Simulation summary

ScInPbI6 [P312] was studied in r2SCAN, where its unit-cell volume (9 atoms) equals 398.9 Å³.
Fr$_2$AsCl$_5$ [#107] was studied in PBEsol, where its unit-cell volume equals 565.8 Å³, its number of formula units Z equals 2 and its volume per atom equals 35.36 Å³.
Within MACE-MPA-0 (machine-learned potential), AlPbO$_3$ [#162] is found to have a volume of the unit cell (Z = 2) of 163.0 Å³ and a volume per atom of 16.30 Å³.
SrIn$_2$Ag [#123] was studied in PBEsol, where its cell volume (Z = 1) equals 98.51 Å³.
TiNbMoAl [#99] was studied in MACE-MPA-0 (machine-learned potential), where its cell volume V equals 66.56 Å³ and its number of formula units Z equals 1.
Y$_2$BiTe [#74] was studied in SevenNet-0 (machine-learned potential), where its volume of the conventional unit cell (32 atoms) equals 979.3 Å³ and its volume per atom equals 30.60 Å³.
Within GFN1-xTB (tight binding), SnGe2Si5 [P-42m] is found to have a unit cell volume of 189.0 Å³, a number of formula units Z of 1 and a volume per atom of 23.62 Å³.
Cu$_2$BN [#160] was studied in r2SCAN, where its unit cell volume (hexagonal axes) equals 140.3 Å³ and its number of formula units Z equals 3.